Computed values

Formula, Space group, Method, Density of electronic states g(E) within roughly 0.2 eV on either side of the Fermi level [states/eV per atom]
InGa₂N₂Sb, "P3m1, trigonal", r2SCAN, 0.174